compound, symmetry, system, method, remark, result
ScCoC2, P4/nmm, "(100) surface plane, slab thickness = 15.0 Å", DFT-r2SCAN, -, surface energy 2.4 J/m2
C11H17NO4, Cc, -, r²SCAN+rVV10, -, "m_h* (⊥ bc plane) 3.1 m_0; c-axis hole mass m_h,c 19 m_0; m*_h,b 42 m_0"
Sr3Sn5O12, Ia-3d, -, "r²SCAN, for the best-conducting or the mean polarisation", -, lowest plasmon energy (best-conducting or mean polarization) 1.48 eV
K3AlO3, C2/m, -, DFT-r2SCAN, -, elastic modulus c44 16.2 GPa; elastic modulus c55 34.5 GPa; elastic modulus c66 12.8 GPa; elastic modulus c15 -3.7 GPa; elastic modulus c25 -2.7 GPa; elastic modulus c35 5.7 GPa
SrMgCu, P4/nmm, -, DFT (LDA), -, N(E) within ~0.2 eV of E_F 0.649 states/eV per atom
Ba2InNbO6, Fm-3m, "Ba vacancy, in the growth that favours it most", r²SCAN with HSE06 band edges, further charges may be stable, energy of formation for net charge +2 with the electron chemical potential at the VBM 3.30 eV; energy of formation for net charge 0 with the electron chemical potential at the VBM 4.32 eV; energy of formation for net charge -1 with the electron chemical potential at the VBM 4.80 eV; energy of formation for net charge -2 with the electron chemical potential at the VBM 5.52 eV
Zr6CrTe2, P-62m, -, DFT-r2SCAN, -, DOS at the Fermi level (SOC included) 0.67 per eV per atom
ordered SnTe0.5Se0.5, R-3m, -, r²SCAN+rVV10, -, bulk modulus B_0 51 GPa
Ti4Al3, P6/mmm, -, DFT-r2SCAN, -, colour parameter L* 80; a* -2; b* (CIELAB color) 5; chroma C* 6
Ca2EuBi2, P-3m1, -, r²SCAN+U, -, Weiss temperature -5.7 K
Ba2LuBiO6, R-3, -, DFT-r2SCAN, -, electric field gradient V_zz at Ba 2.28 ×10²¹ V/m²; EFG asymmetry (Ba) 0.00; magnitude of C_Q(Ba) 13.0 MHz; highest pure quadrupole resonance frequency of barium 6.50 MHz; electric field gradient V_zz at Lu 1.58 ×10²¹ V/m²; EFG asymmetry (Lu) 0.00
Sn4As3S, Cmmm, "Pb substituting for Sn (next to 5 As and 1 S), 1 in 16", DFT-r2SCAN, -, a-axis lattice constant 8.138 Å; cell length c 4.057 Å; mean dopant–neighbour distance over the 6 closest atoms 2.971 Å